Computed values

According to r2SCAN, pyrochlore Y2Ti2O7 has an electron Frohlich coupling of 2.49, an electron polaron binding of 205 meV, an electron polaron mass of 1.8 m_e and a mean longitudinal polar phonon of 80 meV.
According to HSE06 + spin-orbit coupling, hexagonal Al3BC (space group P6_3/mmc) has a undoped Seebeck coefficient (a, 600 K) of -217 μV/K, a undoped Seebeck coefficient (a, 900 K) of -137 μV/K, a undoped Seebeck coefficient (c, 600 K) of -793 μV/K and a undoped Seebeck coefficient (c, 900 K) of -602 μV/K.
According to r²SCAN+rVV10, orthorhombic CsTlPb2Cl6 (space group Amm2) has a mean Bader charge (Cs) of 0.88 e, a mean Bader charge (Tl) of 0.79 e, a mean Bader charge (Pb) of 1.33 e and a mean Bader charge (Cl) of -0.72 e.
According to r2SCAN, Sr2Ge2S5 (space group P21/c) has a gap slope with pressure of 11.1 meV/GPa, a theoretical gap slope with log volume of -0.41 eV, a theoretical least direct gap slope with log volume of -0.36 eV and a hydrostatic bulk modulus of 36.8 GPa.
According to r2SCAN, tetragonal Ag2CuTaS4 (space group P-42m) has a volume of 25 Å³ per atom.
According to HSE06, monoclinic Sr5N2Se2 (space group C2/m) has a theoretical band gap of 1.6 eV.
According to r2SCAN, orthorhombic SrPdZn2Ge (space group Imm2) has an interband ε2 (0.5 eV) of 16, an interband ε2 (0.75 eV) of 25, an interband ε2 (1 eV) of 24, an interband ε2 (1.25 eV) of 20, an interband ε2 (1.5 eV) of 24 and an interband ε2 (2 eV) of 16.
According to r2SCAN, orthorhombic HfZrCo (space group Fmmm) has a Neel temperature of 182 K, a mean field temperature of 227 K, a magnon bandwidth of 238 meV and a fastest magnon speed of 77 km/s.
At the r2SCAN level, Sc2Zr3Zn3 (space group Immm) shows a density of 5.91 g/cm³.
According to r2SCAN, monoclinic Sc2CoSi2 (space group C2/m) has an energy of formation of -0.8 eV per atom.
At the r²SCAN+rVV10 level, a-Ge0.33Te0.08Se0.59 (remark: a learned potential made the glass; its conductivities tend to be high) shows a Cahill-Pohl minimum thermal conductivity at 300 K of 0.25 W/(m K), a Cahill-Pohl minimum thermal conductivity at high temperature of 0.26 W/(m K), a longitudinal speed of sound of 2.17 km/s and a transverse speed of sound of 1.20 km/s.
According to r²SCAN+rVV10, a-Sb0.27Te0.35Se0.38 (remark: a learned potential made the glass; its conductivities tend to be high) has a Cahill-Pohl minimum thermal conductivity at 300 K of 0.25 W/(m K), a Cahill-Pohl minimum thermal conductivity at high temperature of 0.25 W/(m K), a longitudinal speed of sound of 2.26 km/s and a transverse speed of sound of 1.21 km/s.
At the r²SCAN and r²SCAN+rVV10 level, tetragonal Ba4Sb2O (space group I4mm) shows a static permittivity of 22.
According to r2SCAN, tetragonal Ti3ReRh2 (space group P4/mmm) has a nearest neighbours (Ti–Rh) of 2.65 Å and a nearest neighbours (Ti–Re) of 2.66 Å.
At the r²SCAN+rVV10 level, cubic Sr6Sb2ON (space group Fm-3m) shows a states at Fermi level with spin-orbit coupling of 0.22 per eV per atom.
At the r2SCAN level, ScNiBN (space group P4/nmm) shows a resistivity times mean free path along worst axis of 12.0 ×10⁻¹⁶ Ω m².
At the r2SCAN level, orthorhombic Pd2AgAu2 (space group Cmmm) shows a volume of 16 Å³ per atom.
At the r²SCAN with HSE06 band edges level, the crystalline Hf3VN4/Al2O3 interface (remark: a learned potential made the glass; doubtful) shows a hole barrier of 3.573 eV.
At the r2SCAN level, Cu4AuGa2 (space group Immm) shows a theoretical band gap with spin-orbit coupling of 0.00 eV.
According to r2SCAN, orthorhombic SrCaCuSi3 (space group Fmmm) has a states at the Fermi level per eV per atom of its element (Sr 4d) of 0.14, a states at the Fermi level per eV per atom of its element (Ca 3d) of 0.16, a states at the Fermi level per eV per atom of its element (Cu 3d) of 0.036 and a states at the Fermi level per eV per atom of its element (Si 3p) of 0.14.
According to r2SCAN, orthorhombic TaW3 (space group Cmcm) has a mean interband ε2 from 800 to 2500 nm of 33.
According to r2SCAN, M-type LuTaO4 (remark: without LO-TO splitting) has a top optical phonon of 824 cm⁻¹.
According to Boltzmann equation in r²SCAN+rVV10, goethite (FeO(OH)) (space group Pnma) (remark: without scattering by spins) has a ratio of the best direction's lattice thermal conductivity to the worst's at 300 K by the Boltzmann equation in r2SCAN of 1.94, a lattice thermal conductivity in r2SCAN with dispersion forces at 300 K in the worst direction of 9.55 W/(m K) and a mean lattice thermal conductivity at 300 K by the Boltzmann equation in r2SCAN of 12.90 W/(m K). Measurements on FeO(OH) (Pnma) find a thermal conductivity of 2.91 W/(m K) (goethite, polycrystal, 298 K).
According to r²SCAN+rVV10, monoclinic K2Na3TlCl6 (space group C2/m) has an energy above hull of 25 meV/atom, a cohesive energy of 3.30 eV/atom, a density of 3.00 g/cm³ and a formation energy with spin-orbit coupling of -2.000 eV/atom.
At the r2SCAN level, Ag3Au2Zn3 (space group Pmmm) shows an interband ε2 (0.5 eV) of 72, an interband ε2 (0.75 eV) of 30, an interband ε2 (1 eV) of 15, an interband ε2 (1.25 eV) of 8.1, an interband ε2 (1.5 eV) of 5.4 and an interband ε2 (2 eV) of 7.3.
According to Boltzmann equation in PET-MAD, on a structure that the potential relaxed and DFT didn't, rhombohedral KSbO3 (space group R-3) (temperature: 300) has a mean lattice thermal conductivity at 300 K by the Boltzmann equation in a learned potential of 6.27 W/(m K), a lattice thermal conductivity in its best direction at 300 K by the Boltzmann equation in a learned potential of 7.93 W/(m K), a lattice thermal conductivity in its worst direction at 300 K by the Boltzmann equation in a learned potential of 2.95 W/(m K), a ratio of the best direction's lattice thermal conductivity to the worst's at 300 K by the Boltzmann equation in a learned potential of 2.69, a mean lattice thermal conductivity with one isotope of each element at 300 K by the Boltzmann equation in a learned potential of 6.30 W/(m K) and a mean width of the phonons, as a share of their frequency, at 300 K by the Boltzmann equation in a learned potential of 1.65 %.
At the PBEsol level, Ga5AlAs4N2 (space group P3m1) (remark: without LO-TO splitting) shows a top optical phonon of 663 cm⁻¹.
According to r2SCAN, tetragonal Rh2TiSb (space group I4/mmm) has a net moment of 0.0 μB per atom.
At the HSE06 level, monoclinic SmTbY2N4 (space group P2/m) (remark: 4f levels left out) shows a theoretical least direct gap of 0.88 eV.
At the r2SCAN level, VFeIrZn (space group F-43m) shows an absorption of a small sphere in water (400 to 700 nm) of 11 μm²/μm³ and an absorption of a small sphere in water (700 to 1350 nm) of 3.9 μm²/μm³.
At the r²SCAN+rVV10 level, triclinic Fe(C3H6O)2(SCN)2 (space group P-1) (remark: without LO-TO splitting) shows a top optical phonon of 3174 cm⁻¹.
According to r²SCAN+rVV10, monoclinic HgCd4Cl8 (space group C2/m) has a volume of 26 Å³ per atom.